Computed values

LaCuOTe [P4/nmm]; r2SCAN; total (electronic + ionic) dielectric constant 19
La2YPt3Ge4 [P-4m2, no. 115]; r2SCAN; Pt–Ge nearest-neighbor distance 2.50 Å; Y–Ge nearest-neighbor distance 2.84 Å; La–Ge nearest-neighbor distance 3.31 Å
Ag2In2SeS3 [C2], Se vacancy; HSE06 (remark: further charges may be stable); (0/2+) CTL above the VBM 0.38 eV; (0/2+) CTL below the CBM 0.97 eV
Y3Mg3RhCuZn [P-6, no. 174]; r2SCAN; Mg–Cu nearest-neighbor distance 2.68 Å; Mg–Zn nearest-neighbor distance 2.90 Å; Y–Rh nearest-neighbor distance 2.91 Å
Fe4TiSi3 [P4/mmm, no. 123]; r2SCAN-L; formation energy from the elements -0.5 eV/atom
InAlP2 [P-4m2, no. 115], C substitutional on P, in the growth that favours it most; r2SCAN with HSE06 band edges; E_f(q = 0, EF = E_VBM) 2.80 eV; E_f(q = -1, EF = E_VBM) 2.86 eV
CsCa(CO3)F [P-62m]; r2SCAN; frequency of the strongest Raman-active phonon 155 cm^-1; area % of the strongest Raman peak 30; Raman efficiency dS/dΩ of the most intense line 27 ×10⁻⁹ per cm per sr; total Raman scattering efficiency S 90 ×10⁻⁹ per cm per sr; Tr(ε∞)/3 2.50
Mn2Ir [Cmcm]; r2SCAN; density 12.10 g/cc; energy above the lowest-energy combination of other phases -9 meV atom⁻¹; cohesive energy of the solid 4.94 eV/atom; electronic DOS g(EF) 0.45 per eV per atom
Mg4SnBi [C2/c, no. 15]; r2SCAN; worst-axis ρ0λ 27.4 ×10⁻¹⁶ Ω m²
2H-tungsten diselenide, complex formed by a W monovacancy and a Nb substitutional on W; HSE06; association energy (positive if bound) for EF at the VBM 0.59 eV; association energy (positive if bound) for EF at midgap 0.00 eV; association energy (positive if bound) for EF at the CBM -0.56 eV; association energy (positive if bound) for neutral defects 0.59 eV
Li3As [P63/mmc]; r2SCAN; elastic constant C11 93.5 GPa; elastic constant C12 19.1 GPa; elastic constant C13 2.6 GPa; elastic constant C33 96.5 GPa; elastic constant C44 22.9 GPa
Hf2Mn4Zn3C3 [Cmcm, no. 63]; r2SCAN; site magnetic moment (max.) 2.63 Bohr magnetons; magnetisation μ0M 0.00 T; unsigned degree of spin polarisation at EF 0.00 %; magnetic energy difference ΔE = E_other − EFM (lowest-energy other order) -45 meV per magnetic atom